crystal & space group & functional & result \\
\hline
trigonal Hg$_{2}$ZnSeTe$_{2}$ & P3m1, no. 156 & r2SCANh & calculated smallest direct gap 0.161 eV \\
rhombohedral BiScIn$_{2}$O$_{6}$ & R3, no. 146 & r2SCAN & elastic constant (C11) 264 GPa; elastic constant (C12) 147 GPa; elastic constant (C13) 111 GPa; elastic constant (C33) 187 GPa; elastic constant (C44) 59.6 GPa; elastic constant (C14) 4.0 GPa \\